Simulation summary

crystal  space group  functional  result  expt.
BaIBr  P-62m  r2SCAN+rVV10  volumetric mass density 5.17 g/cc; signed distance to the hull of all other phases (positive above) 10 meV atom⁻¹; crystal binding energy relative to isolated atoms 4.06 eV per atom  BaIBr (Pnma): density 5.2 g/cm³ (single crystal, Eu-doped)
AlF3 (aluminum trifluoride)  P-62c  r2SCAN  volumetric mass density 3.02 g/cc; signed distance to the hull of all other phases (positive above) 133 meV atom⁻¹; crystal binding energy relative to isolated atoms 5.29 eV per atom  AlF3 (R-3c): cohesive energy 2067.5 kJ/mol (298.15 K, enthalpy of atomisation at 298 K); AlF3 (trigonal, R-3c): density 3.1 g/cm³
B2Pt3Tl  P6/mmm  PBEsol  volumetric mass density 15.47 g/cc; DOS(E_F) 0.27 per eV per atom  -
KGaMo2O8  P-3  r2SCAN  volumetric mass density 3.72 g/cc; crystal binding energy relative to isolated atoms 5.31 eV per atom  -
NbI2 (niobium(II) iodide)  I4/mmm  r2SCAN+rVV10  volumetric mass density 4.61 g/cc; signed distance to the hull of all other phases (positive above) 77 meV atom⁻¹; crystal binding energy relative to isolated atoms 3.75 eV per atom; DOS(E_F) 0.40 per eV per atom  -
Ruddlesden–Popper Sr3Ti2O7  I4/mmm  r2SCAN  volumetric mass density 5.04 g/cc; signed distance to the hull of all other phases (positive above) -2 meV atom⁻¹; crystal binding energy relative to isolated atoms 6.28 eV per atom  -
NbCo3Rh6  C2/m  r2SCAN  volumetric mass density 10.92 g/cc; crystal binding energy relative to isolated atoms 5.46 eV per atom; DOS(E_F) 0.84 per eV per atom  -
Cl3HfN3Ti2  Pmmn  r2SCAN+rVV10  volumetric mass density 4.44 g/cc; signed distance to the hull of all other phases (positive above) 27 meV atom⁻¹; crystal binding energy relative to isolated atoms 5.83 eV per atom  -
Eu2SeF2  I4/mmm  r2SCAN  volumetric mass density 7.00 g/cc; signed distance to the hull of all other phases (positive above) 45 meV atom⁻¹; crystal binding energy relative to isolated atoms 5.07 eV per atom  -
RbMnAlF6  Imma  r2SCAN+U  volumetric mass density 3.55 g/cc  -
Gd3KS5  C2/m  PBE  volumetric mass density 4.39 g/cc; signed distance to the hull of all other phases (positive above) 28 meV atom⁻¹; crystal binding energy relative to isolated atoms 5.01 eV per atom  -
AlLa2NO3  I4mm  r2SCAN  volumetric mass density 6.72 g/cc; signed distance to the hull of all other phases (positive above) 50 meV atom⁻¹; crystal binding energy relative to isolated atoms 6.58 eV per atom  -
N3Rb3Re  C2/m  r2SCAN  volumetric mass density 5.26 g/cc; signed distance to the hull of all other phases (positive above) -22 meV atom⁻¹; crystal binding energy relative to isolated atoms 3.88 eV per atom  -
Mn3AuN  Pm-3m  r2SCAN  volumetric mass density 9.63 g/cc; signed distance to the hull of all other phases (positive above) -39 meV atom⁻¹; crystal binding energy relative to isolated atoms 4.08 eV per atom; DOS(E_F) 0.27 per eV per atom  -
NiPtO3  R3c  r2SCAN+U  volumetric mass density 9.61 g/cc; signed distance to the hull of all other phases (positive above) 21 meV atom⁻¹  -
AuRa  Cmcm  r2SCAN  volumetric mass density 9.65 g/cc; signed distance to the hull of all other phases (positive above) -23 meV atom⁻¹; crystal binding energy relative to isolated atoms 3.15 eV per atom; DOS(E_F) 0.62 per eV per atom  -
Ru3Ir  Pm-3m  PBEsol  volumetric mass density 15.20 g/cc; ⟨d_NN⟩ 2.674 Å; lattice parameter a 3.782 Å; average bond length from Ir to its 12 closest atoms 2.674 Å; average bond length from Ru to its 12 closest atoms 2.674 Å  -
CoMnS2  R3m  r2SCAN+rVV10  volumetric mass density 3.85 g/cc; signed distance to the hull of all other phases (positive above) 21 meV atom⁻¹; crystal binding energy relative to isolated atoms 4.43 eV per atom  -
KO4RuSr  P4/nmm  r2SCAN+rVV10  volumetric mass density 4.99 g/cc; signed distance to the hull of all other phases (positive above) -17 meV atom⁻¹; crystal binding energy relative to isolated atoms 4.99 eV per atom  -
F5Mg2Na  Cmmm  r2SCAN  volumetric mass density 2.96 g/cc; crystal binding energy relative to isolated atoms 4.67 eV per atom  -
AgCd  P31m  r2SCAN  volumetric mass density 9.76 g/cc; signed distance to the hull of all other phases (positive above) -7 meV atom⁻¹; crystal binding energy relative to isolated atoms 2.04 eV per atom; DOS(E_F) 0.22 per eV per atom  -
Li5AgO4  C2/m  r2SCAN  volumetric mass density 3.73 g/cc; crystal binding energy relative to isolated atoms 3.63 eV per atom  -
LiZnN  F-43m  r2SCAN  volumetric mass density 4.98 g/cc; crystal binding energy relative to isolated atoms 3.00 eV per atom  density 4.61 g/cm³ (antifluorite type)
Li2SiO3 (dilithium metasilicate)  Cmc2_1  r2SCAN  volumetric mass density 2.55 g/cc; signed distance to the hull of all other phases (positive above) -42 meV atom⁻¹; crystal binding energy relative to isolated atoms 5.46 eV per atom  density 2.478 g/cm³ (orthorhombic)
IrSbYb  Pnma  r2SCAN  volumetric mass density 12.82 g/cc; signed distance to the hull of all other phases (positive above) -19 meV atom⁻¹; crystal binding energy relative to isolated atoms 4.77 eV per atom; DOS(E_F) 1.47 per eV per atom  -
HfOs2Re3W4  P4/mmm  r2SCAN  volumetric mass density 19.69 g/cc; signed distance to the hull of all other phases (positive above) 192 meV atom⁻¹; crystal binding energy relative to isolated atoms 7.71 eV per atom; DOS(E_F) 0.85 per eV per atom  -
double perovskite Ba2IrLaO6  R-3  PBEsol  volumetric mass density 7.554 g/cc; ⟨d_NN⟩ 2.163 Å; lattice parameter a 6.060 Å; cell length c 14.55 Å; avg. NN distance at the Ir site (6 neighbors) 1.967 Å  -
CLYC (cesium lithium yttrium chloride)  -  r2SCAN+rVV10  volumetric mass density 3.41 g/cc; signed distance to the hull of all other phases (positive above) -28 meV atom⁻¹; crystal binding energy relative to isolated atoms 4.08 eV per atom  density 3.31 g/cm³
B8CaY  Pmmm  r2SCAN  volumetric mass density 3.36 g/cc; crystal binding energy relative to isolated atoms 6.02 eV per atom; DOS(E_F) 0.161 per eV per atom  -
P2PtSi3  P1  r2SCAN  volumetric mass density 5.51 g/cc; signed distance to the hull of all other phases (positive above) -61 meV atom⁻¹; crystal binding energy relative to isolated atoms 4.87 eV per atom  -
BiGe2NaO6  R3  r2SCAN  volumetric mass density 7.40 g/cc; signed distance to the hull of all other phases (positive above) 131 meV atom⁻¹; crystal binding energy relative to isolated atoms 4.45 eV per atom  -
CaCoF4  I4_1/a  r2SCAN+U  volumetric mass density 3.87 g/cc; signed distance to the hull of all other phases (positive above) 25 meV atom⁻¹  -